Computed values

La<sub>2</sub>Pt<sub>2</sub>Au (P4/mbm) by DFT-r2SCAN => La 5d PDOS at E<sub>F</sub> (states/eV/La atom) 1.03, La 4f PDOS at E<sub>F</sub> (states/eV/La atom) 0.092, Pt 5d PDOS at E<sub>F</sub> (states/eV/Pt atom) 0.14, Au 5d PDOS at E<sub>F</sub> (states/eV/Au atom) 0.051
Fr<sub>2</sub>AmO<sub>3</sub> (Cmc2<sub>1</sub>) by DFT-r2SCAN => average Bader charge of Fr 0.83 e, average Bader charge of Am 2.16 e, average Bader charge of O -1.27 e
Mo<sub>2</sub>C/c-BN(110) Schottky contact by DFT-r2SCAN => interface energy 4.10 J/m²
HfS (P6<sub>3</sub>/mmc) by DFT-HSE06 => cell volume per atom 16.8 Å³ per atom
FeZnPb2O6 (R3), +1.5% uniaxial strain along [0001] by PET-OMat-S (machine-learned potential) => E(ε) − E(0) 1.156 meV atom⁻¹, uniaxial stress (tension positive) 2.014 GPa
Cd7Se3Te4 (R3m), +1.2% shear strain between [1-100] and [0001] by DFT-HSE06 => calculated lowest direct band-gap energy E<sub>dir</sub> 1.028 eV
Ti<sub>2</sub>NbMn<sub>3</sub> (P4/mmm) by DFT-r2SCAN => shortest Ti–Mn bond length 2.58 Å, shortest Nb–Mn bond length 2.63 Å
ZrSi<sub>2</sub>/F-terminated diamond(110) Schottky contact by DFT-r2SCAN => interface energy -3.16 J/m²
CaAg (Cmcm), (001) surface, ending in CaAg over CaAg by DFT-r2SCAN => outward relaxation of surface Ca atoms relative to the slab center -0.08 Å, outward relaxation of surface Ag atoms relative to the slab center -0.10 Å
VW<sub>5</sub>Mo<sub>4</sub> (P4/mmm) by DFT-r2SCAN => V 3d PDOS at E<sub>F</sub> (states/eV/V atom) 0.67, W 5d PDOS at E<sub>F</sub> (states/eV/W atom) 0.33, Mo 4d PDOS at E<sub>F</sub> (states/eV/Mo atom) 0.37
NiAuSn (F-43m) by DFT-PBEsol => E<sub>f</sub> 0.08 eV per atom
CdCl2-type NiCl<sub>2</sub> (R-3m) by DFT-PBEsol => calculated minimum direct band gap 1.18 eV [experiment: band gap = 4.7 eV]
Zn<sub>7</sub>Ga<sub>4</sub>Al (P-3m1) by DFT-r2SCAN => unscreened intraband plasma energy 10.27 eV, minimum Drude plasma frequency over polarization directions 9.28 eV, lowest plasmon energy ħω_pl 13.38 eV, −ε<sub>1</sub>/ε<sub>2</sub> at 633 nm 1.7, solar absorptance α<sub>s</sub> (opaque) 12 %, T<sub>lum</sub> (film thickness 10 nm) 11 %
substitutional Co on the Ni site at the NiSi<sub>2</sub>(001)/Si(001) interface, 1.69×10¹⁴ atoms/cm² by DFT-HSE06 (remark: an idealized interface; the same calculation in r2SCAN failed its lab check) => electron injection barrier at the contact 0.33 eV, Schottky barrier height to p-type material, φ<sub>Bp</sub> 0.82 eV
AlTi<sub>7</sub>N<sub>8</sub>(311) (Fm-3m), outermost layer half a layer of N, subsurface AlTi<sub>3</sub> by DFT-r2SCAN => work function φ 3.86 eV
MgHg<sub>2</sub>Te<sub>3</sub> (Cc), hole transport by r2SCAN+SOC (remark: The undoped crystal's own electrons and holes change the coefficient by 10 μV/K or more up to 10¹⁸ per cm³ at 600 K and up to 10¹⁹ at 900 K, and the second set's often at heavier doping and lower temperature too. Those values, of which some even have their sign reversed, hang on the gap, and on giving electrons and holes the same relaxation time. r2SCAN usually makes a gap too narrow. HSE06 gives these bands a gap of 0.77 eV) => S at carrier concentration 1e+18 cm⁻³ and T = 300 K 470 μV/K, S at carrier concentration 1e+19 cm⁻³ and T = 300 K 276 μV/K, S at carrier concentration 1e+20 cm⁻³ and T = 300 K 110 μV/K, S at carrier concentration 1e+21 cm⁻³ and T = 300 K 31 μV/K
LiBaAs (P-6m2) by r2SCAN+rVV10 => m<sub>e</sub>* (DOS) 0.29 m_0, CB effective density of states at 300 K 4e+18 per cm³, gap to the next-higher conduction band 1.62 eV, effective mass (holes) 0.28 m_0, m*<sub>DOS</sub>,h 0.57 m_0, valence band effective density of states N<sub>v</sub> at 300 K 1.1e+19 per cm³
ZrSiGe<sub>2</sub>O<sub>8</sub> (Immm), under 5 GPa by PET-OMat-S (machine-learned potential) => lowest Γ-point phonon frequency excluding acoustic modes (imaginary reported as negative) -159.2 cm^-1
AlCu (P6/mmm), under uniaxial strain of +2.4% in the [1-100] direction by DFT-r2SCAN => lowest Γ-point phonon frequency excluding acoustic modes (imaginary reported as negative) 85.22 cm^-1
Y<sub>2</sub>Ni<sub>3</sub> (Immm) by DFT-r2SCAN => perceptual lightness L* 81, a* coordinate in CIELAB color space 1, b* coordinate in CIELAB colour space 2, metric chroma C*<sub>ab</sub> 2
La<sub>4</sub>Pt<sub>3</sub>Ga<sub>16</sub> (P4/mmm) by DFT-r2SCAN => La 5d PDOS at E<sub>F</sub> (states/eV/La atom) 0.30, La 4f PDOS at E<sub>F</sub> (states/eV/La atom) 0.12, Pt 5d PDOS at E<sub>F</sub> (states/eV/Pt atom) 0.19, Ga 4s PDOS at E<sub>F</sub> (states/eV/Ga atom) 0.060, Ga 4p PDOS at E<sub>F</sub> (states/eV/Ga atom) 0.18
Ag<sub>2</sub>CdSiSeS<sub>3</sub> (Cm) by DFT-r2SCAN => E<sub>f</sub> -0.53 eV per atom
ZrNbRu2 (Fm-3m) by HISS => calculated bandgap 0.00 eV
Al<sub>2</sub>TiO<sub>5</sub> (Pnma), temperature: 300 by Boltzmann equation in the hybrid HSE06 => HSE06-BTE ⟨κ<sub>l</sub>⟩ at 300 K 12.12 W/m·K, lowest directional lattice thermal conductivity at 300 K from the Boltzmann transport equation with HSE06 7.56 W/m·K, highest-to-lowest directional ratio of lattice thermal conductivity κ<sub>l</sub> at 300 K obtained by solving the BTE with HSE06 2.55, average phonon linewidth-to-frequency ratio at 300 K from the Boltzmann transport equation with HSE06 2.20 %, off-diagonal fraction κ<sub>OD</sub>/κ<sub>L</sub> at 300 K from phonon Boltzmann transport at the HSE06 level 6.00 % [experiment: Al2TiO5 (tialite, Cmcm): thermal conductivity = 2 W/(m K) (ceramic, sintered at 1500 C, density only 2.9-3.0 g/cm3)]